Calculated properties

Formula  Symmetry  Method  Harmonic phonon heat capacity at 298 K calculated with a machine-learned potential [J/(mol K)]
rhombohedral CdLa₆Y  R32  a learned potential, harmonic, at constant volume, without any electrons' part, on a structure that the potential relaxed and DFT didn't  197.6
triclinic BF₄NO₃S  P1  a learned potential, harmonic, at constant volume, on a structure that the potential relaxed and DFT didn't  177
trigonal AlNS₂Ti  P-3m1  PET-MAD, harmonic, at constant volume, on a structure that the potential relaxed and DFT didn't  98.5
monoclinic Cu₃O₃Y  P2/c  PET-MAD, harmonic, at constant volume, on a structure that the potential relaxed and DFT didn't  143.5